- La3Pd4Si2 (C2/m): r2SCAN mean atoms-in-molecules (AIM) basin volume for La 22.0 Å^3, mean atoms-in-molecules (AIM) basin volume for Pd 24.1 Å^3, mean atoms-in-molecules (AIM) basin volume for Si 20.2 Å^3
- MnCrI4 (C2/m): r²SCAN+U+rVV10 mean atoms-in-molecules (AIM) basin volume for Mn 13.5 Å^3, mean atoms-in-molecules (AIM) basin volume for Cr 13.5 Å^3, mean atoms-in-molecules (AIM) basin volume for I 43.3 Å^3
- Y3Pt3Al8 (C2/m): r2SCAN mean atoms-in-molecules (AIM) basin volume for Y 15.4 Å^3, mean atoms-in-molecules (AIM) basin volume for Pt 34.9 Å^3, mean atoms-in-molecules (AIM) basin volume for Al 13.0 Å^3
- La2IrPt3Ge4 (P-4m2): r2SCAN mean atoms-in-molecules (AIM) basin volume for La 20.7 Å^3, mean atoms-in-molecules (AIM) basin volume for Ir 21.9 Å^3, mean atoms-in-molecules (AIM) basin volume for Pt 22.6 Å^3, mean atoms-in-molecules (AIM) basin volume for Ge 15.2 Å^3
- Mg4Pt2InSi (P-6m2): r2SCAN mean atoms-in-molecules (AIM) basin volume for Mg 6.5 Å^3, mean atoms-in-molecules (AIM) basin volume for Pt 37.6 Å^3, mean atoms-in-molecules (AIM) basin volume for In 22.8 Å^3, mean atoms-in-molecules (AIM) basin volume for Si 22.5 Å^3
- K2SrMnF6 (P21/c): r²SCAN+U mean atoms-in-molecules (AIM) basin volume for K 19.6 Å^3, mean atoms-in-molecules (AIM) basin volume for Sr 16.7 Å^3, mean atoms-in-molecules (AIM) basin volume for Mn 10.0 Å^3, mean atoms-in-molecules (AIM) basin volume for F 16.9 Å^3
- K2SnGeCl6 (R3): r²SCAN+rVV10 mean atoms-in-molecules (AIM) basin volume for K 22.2 Å^3, mean atoms-in-molecules (AIM) basin volume for Sn 23.9 Å^3, mean atoms-in-molecules (AIM) basin volume for Ge 18.1 Å^3, mean atoms-in-molecules (AIM) basin volume for Cl 35.7 Å^3
- TaVS4 (P2/m): r²SCAN+rVV10 mean atoms-in-molecules (AIM) basin volume for Ta 11.6 Å^3, mean atoms-in-molecules (AIM) basin volume for V 9.1 Å^3, mean atoms-in-molecules (AIM) basin volume for S 24.2 Å^3
- Mn2PdAu (Pmmm): r2SCAN mean atoms-in-molecules (AIM) basin volume for Mn 11.4 Å^3, mean atoms-in-molecules (AIM) basin volume for Pd 18.8 Å^3, mean atoms-in-molecules (AIM) basin volume for Au 21.2 Å^3
- CsAsS2 (C2/c): r²SCAN+rVV10 mean atoms-in-molecules (AIM) basin volume for Cs 40.2 Å^3, mean atoms-in-molecules (AIM) basin volume for As 24.3 Å^3, mean atoms-in-molecules (AIM) basin volume for S 32.9 Å^3
- YV6Ge6 (Immm): r2SCAN mean atoms-in-molecules (AIM) basin volume for Y 14.2 Å^3, mean atoms-in-molecules (AIM) basin volume for V 11.5 Å^3, mean atoms-in-molecules (AIM) basin volume for Ge 19.3 Å^3
- MgAg14In (Amm2): r2SCAN mean atoms-in-molecules (AIM) basin volume for Mg 6.2 Å^3, mean atoms-in-molecules (AIM) basin volume for Ag 18.3 Å^3, mean atoms-in-molecules (AIM) basin volume for In 20.3 Å^3
- C8H8O2 (P21/c): r²SCAN+rVV10 mean atoms-in-molecules (AIM) basin volume for C 9.8 Å^3, mean atoms-in-molecules (AIM) basin volume for H 5.9 Å^3, mean atoms-in-molecules (AIM) basin volume for O 17.3 Å^3
- HfTi2NbC4 (P2/m): r2SCAN mean atoms-in-molecules (AIM) basin volume for Hf 10.6 Å^3, mean atoms-in-molecules (AIM) basin volume for Ti 8.0 Å^3, mean atoms-in-molecules (AIM) basin volume for Nb 10.8 Å^3, mean atoms-in-molecules (AIM) basin volume for C 12.7 Å^3
- NaYP4O12 (P21/c): r2SCAN mean atoms-in-molecules (AIM) basin volume for Na 8.9 Å^3, mean atoms-in-molecules (AIM) basin volume for Y 12.3 Å^3, mean atoms-in-molecules (AIM) basin volume for P 2.8 Å^3, mean atoms-in-molecules (AIM) basin volume for O 15.8 Å^3
- C3H5N5 (P21/c): r²SCAN+rVV10 mean atoms-in-molecules (AIM) basin volume for C 5.4 Å^3, mean atoms-in-molecules (AIM) basin volume for H 3.4 Å^3, mean atoms-in-molecules (AIM) basin volume for N 15.3 Å^3
- Mg6Ni (P-1): r2SCAN mean atoms-in-molecules (AIM) basin volume for Mg 13.4 Å^3, mean atoms-in-molecules (AIM) basin volume for Ni 56.9 Å^3
- Co2Ni2Ir (C2/m): r2SCAN mean atoms-in-molecules (AIM) basin volume for Co 10.2 Å^3, mean atoms-in-molecules (AIM) basin volume for Ni 10.4 Å^3, mean atoms-in-molecules (AIM) basin volume for Ir 16.5 Å^3
- PdCuAg2 (Pmma): r2SCAN mean atoms-in-molecules (AIM) basin volume for Pd 16.4 Å^3, mean atoms-in-molecules (AIM) basin volume for Cu 12.1 Å^3, mean atoms-in-molecules (AIM) basin volume for Ag 16.3 Å^3
- AgZnF4 (P21/c): r2SCAN mean atoms-in-molecules (AIM) basin volume for Ag 15.4 Å^3, mean atoms-in-molecules (AIM) basin volume for Zn 8.6 Å^3, mean atoms-in-molecules (AIM) basin volume for F 13.3 Å^3
- SrZnCo(PO4)2 (P-1): r²SCAN+U mean atoms-in-molecules (AIM) basin volume for Sr 17.1 Å^3, mean atoms-in-molecules (AIM) basin volume for Zn 9.7 Å^3, mean atoms-in-molecules (AIM) basin volume for Co 9.3 Å^3, mean atoms-in-molecules (AIM) basin volume for P 2.8 Å^3, mean atoms-in-molecules (AIM) basin volume for O 14.1 Å^3
- Cs3LaPu2S6 (C2/m): r²SCAN+rVV10 mean atoms-in-molecules (AIM) basin volume for Cs 36.8 Å^3, mean atoms-in-molecules (AIM) basin volume for La 21.5 Å^3, mean atoms-in-molecules (AIM) basin volume for Pu 21.1 Å^3, mean atoms-in-molecules (AIM) basin volume for S 32.8 Å^3
- PaTl2Po3 (C2/m): r²SCAN+rVV10 mean atoms-in-molecules (AIM) basin volume for Pa 25.2 Å^3, mean atoms-in-molecules (AIM) basin volume for Tl 32.9 Å^3, mean atoms-in-molecules (AIM) basin volume for Po 45.1 Å^3
- RbVO2(SeO4)·3H2O (P21): r2SCAN mean atoms-in-molecules (AIM) basin volume for Rb 25.8 Å^3, mean atoms-in-molecules (AIM) basin volume for V 6.7 Å^3, mean atoms-in-molecules (AIM) basin volume for H 1.9 Å^3, mean atoms-in-molecules (AIM) basin volume for Se 8.2 Å^3, mean atoms-in-molecules (AIM) basin volume for O 16.7 Å^3